DFT results

Task: estimate the r2SCAN+rVV10 result for trigonal W3SSe5 in P3m1, trigonal.
Answer: lowest optical phonon at the zone centre (negative if imaginary) 14.42 cm⁻¹

Task: estimate the r2SCAN result for tetragonal LaRu2SiAs in I4mm, tetragonal (+1% biaxial strain in the (001) plane).
Answer: lowest optical phonon at the zone centre (negative if imaginary) 111.5 cm⁻¹